Simulation summary

We ran PET-MAD-S 1.6 (machine-learned potential) on intermetallic Ta$_7$NbAu$_4$ (I4mm) and found that its volume of the conventional unit cell is 424.7 Å³ and its number of formula units Z is 2. When GeBi4Te7 (P-3m1) is calculated with rev-vdW-DF2, the volume of the conventional unit cell (12 atoms) is 400.2 Å³. When bismuth magnesium oxide (Bi$_2$Mg$_4$O$_9$) (P-3c1) is calculated with DFT-r2SCAN, the volume of the conventional unit cell is 344.4 Å³ and the number of atoms in the cell is 30. When ordered Hf$_{0.5}$Ti$_{0.5}$O$_2$ (C2/m) is calculated with MACE-MPA-0 (machine-learned potential), the volume of the conventional unit cell (24 atoms) is 312.0 Å³. When CdGaSbS (R3m) is calculated with DFT-r2SCAN, the volume of the conventional unit cell (hexagonal axes, Z = 6) is 652.3 Å³. When GaBAs$_2$ (P-4m2) is calculated with revPBE, the volume of the conventional unit cell (4 atoms) is 75.73 Å³. We ran DFT-PBEsol on BaSiSe$_3$ (C2/m) and found that its volume of the conventional unit cell is 553.9 Å³ and its number of atoms in the cell is 20. We ran MACE-MPA-0 (machine-learned potential) on D023 TiAl$_3$ (I4/mmm) and found that its volume of the conventional unit cell (Z = 4) is 248.3 Å³. When lead aluminum bismuth oxide (Pb$_2$AlBiO$_6$) (I4/m) is calculated with SevenNet-0 (machine-learned potential), the volume of the conventional unit cell is 264.9 Å³ and the number of formula units Z is 2. When Cs4MnFe3O8 (P-4) is calculated with DFT-HSE06, the volume of the conventional unit cell is 293.1 Å³ and the number of formula units Z is 1. We ran DFT-PBEsol on ZrMoGeSi$_3$ (Amm2) and found that its volume of the conventional unit cell is 180.8 Å³, its number of atoms in the cell is 12 and its volume per atom is 15.07 Å³. We ran DFT-r2SCAN on zinc titanium nitride (Zn$_3$Ti$_2$N$_4$) (P2$_1$/c) and found that its volume of the conventional unit cell (72 atoms) is 869.8 Å³. When titanium nickel sulfide (Ti$_3$NiS$_6$) (R-3) is calculated with DFT-r2SCAN, the volume of the conventional unit cell (hexagonal axes, 30 atoms) is 507.5 Å³. We ran rev-vdW-DF2 on GeSnO$_2$ (Pma2) and found that its volume of the conventional unit cell is 133.6 Å³ and its number of formula units Z is 2. When lanthanum yttrium tantalum oxide (La$_3$Y$_2$Ta$_2$O$_{12}$) (Cm) is calculated with DFT-PBEsol, the volume of the conventional unit cell (Z = 2) is 546.6 Å³. We ran DFT-PBEsol on ordered Cd$_{0.5}$Hg$_{0.25}$Mg$_{0.25}$Te (Pmm2) and found that its volume of the conventional unit cell (8 atoms) is 272.4 Å³. We ran DFT-PBEsol on tin hafnium selenide (SnHfSe$_4$) (Cmmm) and found that its volume of the conventional unit cell is 315.2 Å³ and its number of formula units Z is 2. When gallium aluminum phosphide (GaAl$_2$P$_3$) (P3m1) is calculated with PET-MAD-S 1.6 (machine-learned potential), the volume of the conventional unit cell (6 atoms) is 122.6 Å³ and the volume per atom is 20.43 Å³. When intermetallic Pd$_2$NiAl$_3$ (P4/mmm) is calculated with DFT-HSE06, the volume of the conventional unit cell is 80.55 Å³ and the number of formula units Z is 1. We ran r²SCAN0 on SeCl$_4$ (C2/c) and found that its volume of the conventional unit cell (80 atoms) is 2325 Å³ and its volume per atom is 29.06 Å³. We ran MACE-MPA-0 (machine-learned potential) on ordered In$_{0.6}$Ga$_{0.4}$As (C2) and found that its volume of the conventional unit cell (20 atoms) is 545.8 Å³. When ordered LiSrAs$_{0.75}$P$_{0.25}$ (Pm) is calculated with DFT-PBEsol, the volume of the conventional unit cell (12 atoms) is 266.3 Å³. We ran DFT-PBEsol on ThCr2Si2-type NpCo$_2$Si$_2$ (remark: not the ground state) and found that its volume of the conventional unit cell is 140.8 Å³ and its number of formula units Z is 2. When Li3Al (Fm-3m) is calculated with MACE-MPA-0 (machine-learned potential), the volume of the conventional unit cell is 261.8 Å³ and the number of atoms in the cell is 16. When Cd5Se4Te (I4/m) is calculated with DFT-r2SCAN, the volume of the conventional unit cell is 480.6 Å³, the number of formula units Z is 2 and the volume per atom is 24.03 Å³. We ran r²SCAN+SOC on Y2Sn3 (Cmcm) and found that its volume of the conventional unit cell is 566.9 Å³ and its number of formula units Z is 4. When RbIO$_3$ (Pmn2$_1$) is calculated with PET-OMat-S (machine-learned potential), the volume of the conventional unit cell (Z = 2) is 197.7 Å³. When Tl$_3$AsSe$_3$ (R3m) is calculated with revPBE, the volume of the conventional unit cell (hexagonal axes) is 724.1 Å³ and the number of formula units Z is 3. We ran DFT-r2SCAN on intermetallic Sc$_3$InAl$_2$ (P4/mmm) and found that its volume of the conventional unit cell is 121.9 Å³, its number of atoms in the cell is 6 and its volume per atom is 20.31 Å³. When CdHg2C3N6 (C2/m) is calculated with SCAN+rVV10, the volume of the conventional unit cell is 327.6 Å³ and the number of formula units Z is 2. When In$_3$BNSb$_3$ (R3m) is calculated with PET-OMat-S (machine-learned potential), the volume of the conventional unit cell (hexagonal axes) is 613.0 Å³ and the number of atoms in the cell is 24. When Bi2OS2 (P4/nmm) is calculated with HSE06+D3, the volume of the conventional unit cell (Z = 2) is 215.7 Å³.